DFT results

## C8H10 (space group P2_1/c, #14)
r²SCAN+rVV10 shifted to the HSE06 gap results
direct absorption onset at α = 1 μm⁻¹: 5.27 eV
theoretical onset energy in excess of the band gap E_g: 0.03 eV
direct absorption onset at α = 10 μm⁻¹: 5.35 eV
α_direct at λ = 589 nm: 0.00 per μm
theoretical maximum power conversion efficiency of a 0.5 μm thick solar cell from direct absorption: 0.0 %

## strontium lanthanum indium nitride (SrLa2InN) (space group P4/mmm, #123)
r²SCAN+rVV10 results
La 5d orbital occupancy per atom: 1.9
mean energy of the filled lanthanum 5d states measured from the Fermi level: -1.63 eV
La 4f orbital occupancy per atom: 0.2
mean energy of the filled lanthanum 4f states measured from the Fermi level: -1.69 eV
In 5s orbital occupancy per atom: 1.3
mean energy of the filled indium 5s states measured from the Fermi level: -4.87 eV